| compound | space group | case | theory | result |
|---|---|---|---|---|
| MoMn4Ir | F-43m | - | r²SCAN | plasma frequency 2.81 eV; rms Fermi velocity 2.29 ×10⁵ m/s; resistivity times mean free path 15.2 ×10⁻¹⁶ Ω m² |
| TlBeBr3 | No. 12 | - | GW (G0W0 from r²SCAN) | theoretical band gap 5.60 eV |
| ThCr2Si2-type Co2LaP2 | - | (001) slab, outermost layer P, subsurface 2 Co and, on the other side, outermost layer La, subsurface P | r²SCAN | mean surface energy 1.28 J/m²; mean tensile surface stress averaged over directions 0.1 N/m |
| Cu2AgSiS4 | No. 121 | - | r²SCAN | states at the Fermi level 0.74 per eV per atom |